We ran r2SCAN on spinel zinc thioindate and found that its Frohlich binding (hole) is 69 meV and its Frohlich binding (electron) is 22 meV.
We ran r2SCAN on Cd4SeS3 (Pmn21) and found that its Frohlich binding (hole) is 44 meV and its Frohlich binding (electron) is 17 meV.
When NaSmTe2 (R-3m, no. 166) is calculated with r2SCAN, the Frohlich binding (hole) is 31 meV and the Frohlich binding (electron) is 30 meV.
We ran r2SCAN on PKU-5 (Al4B6O15) and found that its Frohlich binding (hole) is 594 meV and its Frohlich binding (electron) is 203 meV.
We ran r2SCAN on HfSe3 (P21/m) and found that its Frohlich binding (hole) is 12 meV and its Frohlich binding (electron) is 16 meV.